Within DFT-r2SCAN, Ta$_{2}$FePt [P4/mmm, tetragonal] is found to have a N(E$_{F}$) with SOC of 0.55 per eV per atom and a cohesive energy per atom with spin-orbit coupling (SOC) of 6.49 eV per atom.
Within r2SCAN with HSE06 band edges, an indium-for-mercury substitution in Cu$_{2}$HgO$_{4}$ [I4$_{1}$/a, tetragonal] (chemical potentials set by the host's decomposition products) (remark: further charges may be stable) is found to have a formation energy in the +1 charge state with the Fermi level at the valence band maximum of -1.34 eV.
Cs$_{3}$Ga$_{2}$F$_{9}$ [P6$_{3}$/mmc, hexagonal] (absolute temperature 300 K) was studied in DFT-r2SCAN, where its 50% thermal conductivity accumulation frequency at 100 nm grain size equals 39 cm-1 and its 90% thermal conductivity accumulation frequency at 100 nm grain size equals 257 cm-1.
Within DFT-r2SCAN, ScMgAl4 [F-43m] is found to have a wavelength of the dip in reflectivity of 530 nm and a reflectance R(λ$_{dip}$) of 58 %.
Within r2SCAN+rVV10, Ba$_{3}$Ag$_{2}$S$_{4}$ [C2/m, monoclinic] (absolute temperature 300 K) is found to have a κ$_{lat}$ of 1.0 W/m·K, a k$_{L}$ (no isotope scattering) of 1.0 W/m·K, a lattice thermal conductivity κ$_{L}$ for 100 nm grains of 0.84 W/m·K, a lattice thermal diffusivity of 0.67 mm²/s, a constant-volume heat capacity of 1.52 MJ/(m³ K) and a heat-capacity-weighted mean anharmonic linewidth relative to frequency (%) of 6.6.
Within HSE06+D3(BJ), InBr$_{2}$Cl [P1, triclinic] is found to have a calculated bandgap energy of 4.11 eV.
Within PBEsol+DMFT, infinite-layer CaCuO$_{2}$ is found to have a largest long-lived d-shell local moment in the paramagnetic state of 0.221 Bohr magnetons and a maximum instantaneous local moment of a d shell of 0.789 Bohr magnetons.
Within r2SCAN with HSE06 band edges, a lanthanum interstitial in monazite-type lanthanum orthovanadate (defect formation energy minimized over growth conditions) is found to have an E$_{form}$ (E$_{F}$ at midgap) of 1.48 eV.
Sc$_{3}$RhPt$_{3}$ [R-3, rhombohedral] was studied in DFT-r2SCAN, where its R at λ = 450 nm equals 44 %, its R at λ = 550 nm equals 50 %, its R at λ = 633 nm equals 55 % and its R at λ = 650 nm equals 56 %.
Within r2SCAN+rVV10, BaSrCuS$_{3}$ [Cmcm, orthorhombic] is found to have a stiffness coefficient c$_{11}$ of 92.0 GPa, a stiffness coefficient c$_{12}$ of 29.7 GPa, a stiffness coefficient c$_{13}$ of 13.9 GPa, a stiffness coefficient c$_{22}$ of 40.6 GPa, a stiffness coefficient c$_{23}$ of 24.3 GPa and a stiffness coefficient c$_{33}$ of 66.4 GPa.
aluminium sulphide (Al$_{2}$S$_{3}$) [Cc, monoclinic] (absolute temperature 300 K) was studied in DFT-r2SCAN, where its a-axis lattice thermal conductivity equals 14 W/m·K, its LTC along the b-axis equals 10 W/m·K and its lattice part of the thermal conductivity along c equals 14 W/m·K.
BaIn2Ga2 [I4/mmm] was studied in DFT-r2SCAN, where its average Bader volume of Ba equals 27.9 Å^3, its average Bader volume of In equals 26.8 Å^3 and its average Bader volume of Ga equals 24.1 Å^3.
Ca$_{2}$Pt$_{6}$Ge [C2/m, monoclinic] was studied in DFT-r2SCAN, where its worst-axis ρ$_{0λ}$ equals 33.0 ×10⁻¹⁶ Ω m².
Within DFT-r2SCAN, In$_{2}$Ga$_{3}$P$_{4}$Sb [R3m, rhombohedral] (-1.5% axial strain in the [11-20] direction) is found to have an average lateral strain of 0.384 %.
Mg$_{2}$CdZn$_{2}$Se$_{5}$ [I-4m2, tetragonal] (+2.4% axial strain in the [100] direction) was studied in DFT-PBEsol, where its average electron effective mass equals 0.12 mₑ.
Within r2SCAN+rVV10, a (12-1)-oriented PrB$_{2}$O$_{4}$Cl surface [P2$_{1}$, monoclinic] (remark: perhaps lowered by a distortion) is found to have an E$_{surf}$ of 1.19 J/m².
Within r2SCAN+rVV10 with HSE06 band edges, monolayer MoSi2N4 on Cu(110) (remark: this method failed a lab check: a barrier's change between two contacts, against spectra) is found to have a barrier height Φ$_{Bn}$ of 0.024 eV and a barrier height Φ$_{Bp}$ of 2.353 eV.
Electrons in NaAuSe$_{2}$ [P2$_{1}$/c, monoclinic] was studied in HSE06 + SOC, where its Seebeck coefficient at 600 K and a carrier concentration of 1e+18 cm⁻³ equals -713 μV/K, its Seebeck coefficient at 600 K and a carrier concentration of 1e+19 cm⁻³ equals -515 μV/K, its Seebeck coefficient at 600 K and a carrier concentration of 1e+20 cm⁻³ equals -318 μV/K and its Seebeck coefficient at 600 K and a carrier concentration of 1e+21 cm⁻³ equals -130 μV/K.
K2SnCl4 [Cmmm] was studied in r2SCAN+rVV10 shifted to the HSE06 gap, where its static refractive index n(0) equals 1.73, its ε$_{inf}$ equals 3.01, its RI at 589 nm equals 1.78, its birefringence Δn at long wavelengths equals 0.043, its optical anisotropy Δn (589 nm) equals 0.047 and its Abbe number V$_{d}$ equals 20.
Within r2SCAN+rVV10, a (010)-oriented Zn$_{3}$TeSe$_{2}$ surface [Cc, monoclinic] (terminated by ZnTeSe over Zn) is found to have a change in distance of the outermost Te atoms from the slab midplane on relaxation of 0.27 Å, a change in distance of the outermost Se atoms from the slab midplane on relaxation of 0.12 Å and a change in distance of the outermost Zn atoms from the slab midplane on relaxation of -0.54 Å.
Within TASK, Mg4CdS5 [I-4m2] is found to have a calculated bandgap energy of 4.56 eV.
trimagnesium diphosphide (Mg$_{3}$P$_{2}$) [Pn-3m, cubic] was studied in DFT-r2SCAN, where its calculated bandgap energy equals 1.39 eV. When Mg3P2 (Ia-3) is measured, the band gap is 1.6 eV (approximate value).
A neutral missing zinc atom in Mg$_{2}$CdZnS$_{4}$ [I-42m, tetragonal] (Zn-rich) was studied in DFT-r2SCAN, where its defect formation energy equals 4.88 eV.
Within vdW-DF2, BaSrAg$_{4}$Pd$_{2}$ [Amm2, orthorhombic] (periodic 1/1 multilayer) is found to have a DOS near E$_{F}$ (about ±0.4 eV) of 0.362 states/eV per atom.